First-principles data

## Nb<sub>5</sub>IrRh<sub>4</sub> in P4/mmm
PBEsol results
unit cell volume (Z = 1): 153.8 Å³
volume per atom: 15.38 Å³

## ReCoSr2O6 in P21/c
r²SCAN results
unit cell volume: 243.4 Å³
number of atoms in the cell: 20
volume per atom: 12.17 Å³